Simulation summary

We ran MACE-MPA-0 (machine-learned potential) on MgZnAl4Se8 (space group F-43m, cubic) and found that its volume of the unit cell is 1237 Å³, its number of formula units Z is 4 and its volume per atom is 22.09 Å³. When LaYGa2 (space group P4/mmm, tetragonal) is calculated with DFT (r2SCAN), the cell volume is 98.74 Å³, the number of formula units Z is 1 and the volume per atom is 24.68 Å³.